{"compound": "K2Hf2S5", "space_group": "C2/m", "system": "wavelength: 850, thickness: 1000, diameter: 20, bias: 1, gap: HSE06, bands: hse06", "method": "a photodiode's simulation (drift-diffusion, with HSE06's gap and carriers and r2SCAN+rVV10's spectrum)", "quantum efficiency η at λ = 850 nm [%]": 0.00, "bandwidth × quantum efficiency [GHz]": 0.00}